Calculated properties

compound, method, remark, result
glassy BCaAlOx (B:Ca:Al = 56:38:6), r2SCAN with HSE06's shift, a learned potential made the glass, calculated E_Tauc 6.644 eV; index of refraction (n) for 633 nm light 1.648
amorphous Zr58La25Nb17 oxide, r2SCAN with HSE06's shift, a learned potential made the glass, calculated E_Tauc 4.50 eV; index of refraction (n) for 633 nm light 2.185
glassy hafnium silicon oxide (Hf0.92Si0.08O2), r2SCAN with HSE06's shift, a learned potential made the glass, calculated E_Tauc 5.565 eV; index of refraction (n) for 633 nm light 2.050
glassy YAlSiOx (Y:Al:Si = 76:16:8), r2SCAN with HSE06's shift, a learned potential made the glass, calculated E_Tauc 5.420 eV; index of refraction (n) for 633 nm light 1.902
glassy tin silicon oxide (Sn0.79Si0.21O2), r2SCAN with HSE06's shift, a learned potential made the glass, calculated E_Tauc 2.664 eV; index of refraction (n) for 633 nm light 1.955
amorphous Hf88Ti12 oxide, r2SCAN with HSE06's shift, a learned potential made the glass, calculated E_Tauc 4.253 eV; index of refraction (n) for 633 nm light 2.153
glassy Si–Te (39 at.% Si and 61 at.% Te), r2SCAN with HSE06's shift, "a learned potential made the glass; this method failed a lab check: Tauc gap, between like materials", calculated E_Tauc 1.134 eV